formula, space group, functional, remark, AuBi–AuIn mixing energy (P63/mmc endmembers as reference) [meV/atom]
rhombohedral Bi5InAu6, "R32, no. 155", TM, doubtful: it includes the strain energy of another functional's geometry, 8.373